SrS₃ [Pc] / DFT-r2SCAN / unit-cell volume (8 atoms): 201.6 Å³ / volume per atom: 25.20 Å³
YHf2Ga4 [I4/mmm] / DFT-r2SCAN / cell volume V: 271.2 Å³ / number of atoms in the cell: 14
AgSb₂ [P2₁/c] / r2SCAN+rVV10 / cell volume V (12 atoms): 350.8 Å³
NbReO₆ [R3] / r2SCAN+U / unit-cell volume (hexagonal axes): 327.8 Å³ / number of formula units Z: 3
Pt2S2SeTe [Cm] / PET-OMat-S (machine-learned potential) (remark: doubtful: it relaxed to a cell whose proportions differ from the given one's by over 8%) / volume of the conventional unit cell: 264.0 Å³ / number of atoms in the cell: 12
Ba₂HfPdO₆ [Fm3̄m] / BEEF-vdW / unit-cell volume (Z = 4): 563.1 Å³
Hf₅ZrRuS [P1] / DFT-r2SCAN / volume of the conventional unit cell (8 atoms): 162.8 Å³
Li₂PuAsN [I4/mcm] / DFT-r2SCAN / conventional cell volume (Z = 4): 312.8 Å³
Ce₂Te₃ [Pnma] / DFT-r2SCAN / unit cell volume (20 atoms): 678.0 Å³
YBiGaAlO₆ [P2₁] / DFT-r2SCAN / volume of the conventional unit cell: 218.6 Å³ / number of formula units Z: 2
Ga₂SeS [P2₁/m] / r2SCAN+D3(BJ) / conventional cell volume: 184.7 Å³ / number of formula units Z: 2
KAgC₂ [P4₂/mmc] / DFT-r2SCAN (remark: doubtful: two programs disagree under PBEsol) / conventional cell volume: 197.4 Å³ / number of formula units Z: 2
Ag₃NbS₄ [P4̄3m] / MACE-MPA-0 (machine-learned potential) / cell volume V: 232.1 Å³ / number of atoms in the cell: 8
Li₂Mn₂GeTe₅ [Cmc2₁] / DFT-r2SCAN / conventional cell volume: 1246 Å³ / number of atoms in the cell: 40 / volume per atom: 31.14 Å³
Ca₂ZnO₃ [Immm] / LDA+U / cell volume V (12 atoms): 141.1 Å³ / volume per atom: 11.76 Å³
MgNi2O4 [Fd-3m] / DFT-PBE / unit cell volume (56 atoms): 569.8 Å³ / volume per atom: 10.17 Å³